Al4NAs2P (Pmm2) by MACE-MPA-0 (machine-learned potential) => unit cell volume 150.3 Å³, number of atoms in the cell 8, volume per atom 18.79 Å³
YFe2Ni2 (I4/mmm) by DFT (PBE) => cell volume V 152.9 Å³, number of formula units Z 2, volume per atom 15.29 Å³
ScSb3Se4Te2 (Pm) by SevenNet-0+D3(BJ) (machine-learned potential) => conventional cell volume (10 atoms) 271.5 Å³
CaCN2 (R-3m) by SCAN => cell volume (hexagonal axes) 172.3 Å³, number of formula units Z 3
NdCrO4 (I41/amd) by DFT (PBEsol) => conventional cell volume (24 atoms) 339.6 Å³
VFeCo6 (P-6m2) by rVV10 (remark: doubtful) => conventional cell volume (8 atoms) 89.20 Å³, volume per atom 11.15 Å³
Ba2Si (Fm-3m) by DFT (PBEsol) => conventional cell volume 488.2 Å³, number of atoms in the cell 12
theta-CuGa2 by DFT (PBE) => unit cell volume 47.92 Å³, number of atoms in the cell 3